Simulation summary

Calculations on In1 La1 Pd1 Pt1 in P6$_3$mc, no. 186 with r²SCAN yield an elastic shear modulus of 33.7 GPa, an elastic modulus (E) of 90.8 GPa, a transverse contraction ratio of 0.35, a ρ of 10.5 g cm⁻³, a K of 96.8 GPa and an A^U of 0.08. Calculations on K3 Se6 Tm2 Y1 in C2/m, no. 12 with r2SCAN+rVV10 shifted to the HSE06 gap (remark: 4f levels left out) yield a direct absorption onset at α = 1 μm⁻¹ of 3.66 eV, a calculated E$_{onset}$ − E$_g$ of 0.90 eV, a direct absorption onset at α = 10 μm⁻¹ of 3.74 eV, a coefficient of direct absorption for 589 nm light of 0.00 per μm and a limiting efficiency of a 0.5-micrometre-thick solar cell based on the direct absorption spectrum of 0.5 %. With r2SCAN+rVV10, we obtain for K1 La1 Sr2 Te4 in P2/m, no. 10 an absolute value of eQV_zz/h at the lanthanum nucleus of 27.2 MHz and a highest-frequency La NQR line of 5.82 MHz. With r2SCAN+rVV10, we obtain for Cs2KBi in P63/mmc a splitting of the top two valence bands of 0.00 eV. Calculations on Ag7 Cs1 S4 in P4/n, no. 85 with r2SCAN shifted to the HSE06 gap yield a zero-frequency electronic refractive index of 2.68, an electronic dielectric constant of 7.20, a RI at 589 nm of 3.07, an optical birefringence (λ → ∞) of 0.065, a refractive-index anisotropy at 589 nm of 0.207 and a direct absorption onset at α = 1 μm⁻¹ of 1.43 eV. With GGA-PBEsol, we obtain for a neutral Ru vacancy (site 2 of 3) in MnRu5Al4 in P4/mmm (40-atom cell) an average DOS within approximately ±0.4 eV of the Fermi level of 0.753 states/eV per atom, an electron spin polarization in an energy window around E$_F$ of 21.24 %, a net magnetic moment of the simulation cell (spin only) of 9.09 μ_B and a largest local magnetic moment (spin contribution) of 2.555 μ_B. With r²SCAN, we obtain for S1 Sn1 Y1 in P4/nmm, no. 129 a free-carrier plasma frequency of 5.33 eV, an rms Fermi velocity ⟨v_F²⟩^(1/2) of 8.44 ×10⁵ m/s, a ρ$_0$ × λ of 17.8 ×10⁻¹⁶ Ω m², a lowest plasma frequency ω$_p$ of 1.87 eV, a maximum plasma frequency of 6.39 eV and a ρ × λ (best axis) of 13.0 ×10⁻¹⁶ Ω m². Calculations on SrSiF6 in R-3m with r²SCAN yield a ρ of 4.10 g cm⁻³, a ΔE vs. competing phases of -105 meV atom⁻¹ and a cohesive energy E$_c$ of 5.25 eV atom⁻¹. With r2SCAN+D3(BJ), we obtain for cinnabar-type mercury selenide in P3$_2$21, no. 154 a lattice parameter along the a axis of 4.317 Å and a cell parameter along the c axis of 9.809 Å. With r2SCAN+rVV10, we obtain for As2 Br2 Rb5 in Cmce, no. 64 an electron DOS effective mass of 3.2 m_e, an effective density of states in the conduction band at 300 K of 1.5e+20 cm⁻³, a ΔE to next CB (same spin) of 1.11 eV, an effective mass of a hole (m*$_h$) of 33 m_e, an effective hole mass for density of states calculations of 12 m_e and a valence-band effective DOS at 300 K of 1e+21 cm⁻³. With r2SCAN+rVV10, we obtain for Rb2PbCl2F4 in I4/mmm a ⟨V$_{Bader}$⟩(Rb) of 28.0 Å³, a ⟨V$_{Bader}$⟩(Pb) of 14.0 Å³, a ⟨V$_{Bader}$⟩(Cl) of 36.5 Å³ and a ⟨V$_{Bader}$⟩(F) of 17.4 Å³. With r2SCAN + SOC, we obtain for LaMg2Ni9 in R-3m an orbital magnetic moment of lanthanum with spins along c of -0.004 μ_B. Calculations on hole-type charge carriers in Au1 In1 O2 in R-3m, no. 166 with r2SCAN + SOC (remark: The undoped crystal's own electrons and holes change the coefficient by 10 μV/K or more up to 10¹⁸ per cm³ at 300 K, up to 10²⁰ at 600 K and up to 10²⁰ at 900 K, and the second set's often at heavier doping and lower temperature too. Those values hang on the gap, and on giving electrons and holes the same relaxation time. r2SCAN usually makes a gap too narrow. HSE06 gives these bands a gap of 0.95 eV) yield a maximum S²σ/τ at 300 K of 44 ×10¹⁰ W/(m K² s), a maximum S²σ/τ at 600 K of 98 ×10¹⁰ W/(m K² s) and a maximum S²σ/τ at 900 K of 120 ×10¹⁰ W/(m K² s). With r2SCAN+rVV10, we obtain for RbTlHg2Cl6 in C2/c a mercury 5d band centre (filled states only, valence band top at zero) of -5.80 eV, a 3p orbital population per Cl atom (occupied states) of 5.6 and a chlorine 3p band centre (filled states only, valence band top at zero) of -1.92 eV. Calculations on C$_{22}$H$_{22}$O$_4$ in P-1, no. 2 with r2SCAN+rVV10 yield a C$_{45}$ of 1.9 GPa, a C$_{46}$ of 1.1 GPa and a C$_{56}$ of -0.4 GPa. Calculations on Gd1 I1 O4 W1 in C2/m, no. 12 with r2SCAN shifted to the HSE06 gap yield a zero-frequency electronic refractive index of 2.07, an electronic dielectric constant of 4.28, a RI at 589 nm of 2.15, an optical birefringence (λ → ∞) of 0.178, a refractive-index anisotropy at 589 nm of 0.222 and a direct absorption onset at α = 1 μm⁻¹ of 2.56 eV.